Calculated properties

| Compound | Space group | Method | Remark | Result | observed |
|---|---|---|---|---|---|
| rhombohedral HgGa<sub>4</sub>As<sub>4</sub>Se | R3m | r²SCAN+rVV10 | - | energy above hull 17 meV/atom; cohesive energy 3.18 eV/atom; density 6.05 g/cm³; formation energy with spin-orbit coupling -0.399 eV/atom | - |
| RbK2YCl6 | R3 | r²SCAN+rVV10 | - | energy above hull 45 meV/atom; cohesive energy 3.96 eV/atom; density 2.33 g/cm³ | - |
| tetragonal Li<sub>2</sub>CaCrO<sub>4</sub> (lithium calcium chromium oxide) | I-42m | r²SCAN+U | - | energy above hull 40 meV/atom; density 3.27 g/cm³ | - |
| C8H18Cl3O5Pr | P-1 | r²SCAN+rVV10 | 4f levels left out | energy above hull 167 meV/atom; density 2.12 g/cm³ | - |
| V(PO4)F | P-1 | r²SCAN+U | - | energy above hull 86 meV/atom; density 3.56 g/cm³ | - |
| orthorhombic NH<sub>4</sub>MnPO<sub>4</sub>·H<sub>2</sub>O | Pnma | r²SCAN+U+rVV10 | - | energy above hull 0.0 meV/atom; density 2.55 g/cm³ | NH4MnPO4(H2O) (orthorhombic, Pmn21): density 2.49 g/cm³ |
| cubic Rb<sub>3</sub>CrF<sub>6</sub> (rubidium chromium fluoride) | Fm-3m | r²SCAN+U | - | energy above hull 13 meV/atom; density 3.80 g/cm³ | - |
| Ti2Pt2SnSi | Pm | DFT (r2SCAN) | - | energy above hull 27 meV/atom; cohesive energy 5.75 eV/atom; density 9.58 g/cm³; formation energy with spin-orbit coupling -0.974 eV/atom | - |
| hexagonal CsCuCl<sub>3</sub> | P6<sub>1</sub>22 | r²SCAN+rVV10 | - | energy above hull 0.0 meV/atom; cohesive energy 3.25 eV/atom; density 3.81 g/cm³ | - |
| CsCuTc2O8 | P-3 | DFT (r2SCAN) | - | energy above hull 9 meV/atom; cohesive energy 4.88 eV/atom; density 4.09 g/cm³ | - |
| monoclinic Cu<sub>2</sub>NiAsO<sub>6</sub> | C2/c | r²SCAN+U | - | energy above hull 109 meV/atom; density 5.97 g/cm³ | - |
| PbMgTeO6 | P-31c | DFT (r2SCAN) | - | energy above hull 13 meV/atom; cohesive energy 4.15 eV/atom; density 7.12 g/cm³; formation energy with spin-orbit coupling -1.459 eV/atom | - |
| triclinic C<sub>12</sub>H<sub>16</sub>ClN<sub>5</sub>O<sub>2</sub>S | P-1 | r²SCAN+rVV10 | - | energy above hull 244 meV/atom; cohesive energy 4.60 eV/atom; density 1.51 g/cm³ | - |
| HgAl2Te3S | P1 | r²SCAN+rVV10 | - | energy above hull 52 meV/atom; cohesive energy 3.26 eV/atom; density 5.33 g/cm³; formation energy with spin-orbit coupling -0.565 eV/atom | - |
| monoclinic C<sub>12</sub>H<sub>8</sub>Br<sub>2</sub>GeN<sub>2</sub> | C2/c | r²SCAN+rVV10 | - | energy above hull 217 meV/atom; cohesive energy 5.18 eV/atom; density 2.35 g/cm³ | - |
| Ba2SnSb2 | Cmc21 | r²SCAN+rVV10 | - | energy above hull 3 meV/atom; cohesive energy 3.70 eV/atom; density 5.58 g/cm³; formation energy with spin-orbit coupling -0.997 eV/atom | - |
| monoclinic Rb<sub>3</sub>PuBr<sub>7</sub> (rubidium plutonium bromide) | Cm | r²SCAN+U | - | energy above hull 52 meV/atom; density 3.93 g/cm³ | - |
| monoclinic RbCuGaF<sub>6</sub> (rubidium copper gallium fluoride) | C2 | DFT (r2SCAN) | - | energy above hull 33 meV/atom; cohesive energy 4.02 eV/atom; density 3.79 g/cm³ | - |
| monoclinic Mn<sub>3</sub>Fe(PO<sub>4</sub>)<sub>4</sub> | Cm | r²SCAN+U | - | energy above hull 13 meV/atom; density 3.62 g/cm³ | - |
| Cs3RbRh2O6 | C2/m | r²SCAN+rVV10 | - | energy above hull 88 meV/atom; cohesive energy 3.87 eV/atom; density 4.56 g/cm³ | - |
| orthorhombic YScS<sub>2</sub>Br<sub>2</sub> | Pmm2 | r²SCAN+rVV10 | - | energy above hull 26 meV/atom; cohesive energy 5.13 eV/atom; density 3.62 g/cm³ | - |
| monoclinic CsAc(CO<sub>3</sub>)<sub>2</sub> | C2/c | DFT (r2SCAN) | - | energy above hull 0.0 meV/atom; cohesive energy 5.97 eV/atom; density 4.76 g/cm³; formation energy with spin-orbit coupling -2.321 eV/atom | - |
| rhombohedral Li<sub>2</sub>ZrCl<sub>6</sub> (lithium zirconium chloride) | R-3 | r²SCAN+rVV10 | - | energy above hull 0.0 meV/atom; cohesive energy 4.07 eV/atom; density 2.63 g/cm³ | Li2ZrCl6 (phase not stated): density 2.5 g/cm³ (298 K) |
| triclinic C<sub>22</sub>H<sub>20</sub>Br<sub>2</sub>N<sub>4</sub>O<sub>6</sub>S<sub>2</sub> | P-1 | r²SCAN+rVV10 | - | energy above hull 344 meV/atom; cohesive energy 4.82 eV/atom; density 1.86 g/cm³ | - |
| monoclinic UCa2Li2S6 | C2/m | DFT (r2SCAN) | - | energy above hull 64 meV/atom; cohesive energy 4.55 eV/atom; density 3.44 g/cm³; formation energy with spin-orbit coupling -1.796 eV/atom | - |
| monoclinic CoIrSb<sub>6</sub> (cobalt iridium antimonide) | C2/m | DFT (r2SCAN) | - | energy above hull 7 meV/atom; cohesive energy 3.66 eV/atom; density 8.37 g/cm³; formation energy with spin-orbit coupling -0.258 eV/atom | - |
| stillwellite-type CaBPO<sub>5</sub> | - | DFT (r2SCAN) | - | energy above hull 0.0 meV/atom; cohesive energy 6.10 eV/atom; density 3.16 g/cm³ | density 3.106 g/cm³ (hexagonal) |
| K3NaTh2Te6 | C2/m | r²SCAN+rVV10 | - | energy above hull 30 meV/atom; cohesive energy 4.05 eV/atom; density 5.08 g/cm³; formation energy with spin-orbit coupling -1.408 eV/atom | - |
| Na3Mn2US6 | C2/m | DFT (r2SCAN) | - | energy above hull 0.0 meV/atom; cohesive energy 4.18 eV/atom; density 4.12 g/cm³; formation energy with spin-orbit coupling -1.452 eV/atom | - |
| monoclinic U3FeNa4N8 | C2/m | DFT (r2SCAN) | - | energy above hull 47 meV/atom; cohesive energy 4.93 eV/atom; density 7.18 g/cm³; formation energy with spin-orbit coupling -0.993 eV/atom | - |
| monoclinic Hg<sub>2</sub>SeBrCl | C2/m | r²SCAN+rVV10 | - | energy above hull 56 meV/atom; cohesive energy 1.91 eV/atom; density 6.73 g/cm³; formation energy with spin-orbit coupling -0.518 eV/atom | - |
| monoclinic CaGa<sub>2</sub>SiO<sub>6</sub> | C2/c | DFT (r2SCAN) | - | energy above hull 73 meV/atom; cohesive energy 5.57 eV/atom; density 3.99 g/cm³ | - |